Simulation summary

Compound  Symmetry  Case  Functional  Remark  Result
orthorhombic Gd(SeO₃)Cl  Pnma, #62  -  DFT (r2SCAN)  -  K/μ 2.09; v_l 3.79 km/s; shear wave velocity 2.05 km/s; average sound velocity 2.29 km/s; Θ_D 255 K; κ_L,min 0.61 W/(m·K)
cubic ordered Ga₀.₈₇₅Al₀.₁₂₅As  F4̄3m, #216  silicon dopant on a gallium site (Si_{Ga}), Wyckoff position 4a (0, 0, 0)  hybrid DFT (HSE06)  further charges may be stable  (+/0) charge transition level above the VBM 1.46 eV; (+/0) charge transition level below the CBM 0.00 eV
monoclinic La₂CuTiO₆  P2₁/c, #14  -  r2SCAN+U  -  d_NN(Ti–O) 1.94 angstrom; d_NN(Cu–O) 1.95 angstrom; d_NN(La–O) 2.41 angstrom
LiGa(CO3)2  R-3  -  DFT (r2SCAN)  -  enthalpy of formation -1.78 eV/atom
trigonal Sc₃CuZn₃Si₂  P31m, #157  indium dopant on a silicon site (In_{Si}), on 1 of 6 sublattice sites  DFT (r2SCAN)  -  lattice constant a 6.496 angstrom; lattice parameter c 4.079 angstrom; mean dopant-site bond length (CN = 9) 2.802 angstrom; relative change in mean atomic volume 2.516 %
tetragonal TiAu (001) surface  P4/nmm, #129  slab: large  DFT (r2SCAN)  -  E_ad of F using r²SCAN 0.19 eV
monoclinic La₃Si₃Cl₂  C2/m, #12  electrons  HSE06 + SOC  -  maximum power factor divided by relaxation time at 300 K 0.085 ×10¹⁰ W/(m K² s); maximum power factor divided by relaxation time at 600 K 1.1 ×10¹⁰ W/(m K² s); maximum power factor divided by relaxation time at 900 K 3.9 ×10¹⁰ W/(m K² s)
hexagonal CrIr₅  P6̄2m, #189  -  hybrid DFT (HSE06)  -  DOS within ~0.2 eV of E_F 0.534 states/eV per atom
K2NiF4-type C2S  I4/mmm, #139  electrons  HSE06 + SOC  -  S (600 K, doping 1e+18 cm⁻³) -519 uV/K; S (600 K, doping 1e+19 cm⁻³) -322 uV/K; S (600 K, doping 1e+20 cm⁻³) -143 uV/K
Cs2VF6  Immm  -  r2SCAN+U  -  m_e*[100] 45 m₀
cubic Ca₂OsH₆  Fm3̄m, #225  for T = 300 K  DFT (r2SCAN)  -  third-order anharmonic force in classically sampled thermal configurations as a percent of the harmonic force 18; Wigner coherence term as a percentage of total κ_L 2
I222 Ag₂BaSnSe₄(010)/Fd3̄m Ge(111)  -  -  r2SCAN+rVV10  -  work of separation 1.14 J/m2; minimum distance across the interface d_min 2.46 angstrom; interfacial dipole shift 0.0868 eV
cubic GePo  P2₁3, #198  carriers: holes  HSE06 with spin-orbit coupling where it matters, averaged at 300 K, over all directions  -  average hole effective mass (HSE06) 0.09 m₀
orthorhombic SrLaCuTe₃  Pnma, #62  -  r2SCAN+rVV10 shifted to the HSE06 gap  -  computed absorption edge offset above E_g 0.50 eV; absorption threshold for vertical transitions at α = 10 μm⁻¹ 2.84 eV; direct contribution to the absorption coefficient at 589 nm 3.5 per μm; ideal solar conversion efficiency of a 0.5 micron thick PV cell without phonon-assisted absorption 17.7 %
trigonal Sc₃IrCu₂  P3̄m1, #164  -  DFT (r2SCAN)  -  enthalpy of formation -0.59 eV/atom
2D heterostructure ZrSeS/MoSTe  -  -  r2SCAN+rVV10  unreliable, as it has next to no gap  interfacial binding energy (E_b) 16.2 meV/Å^2; interlayer distance d 3.58 angstrom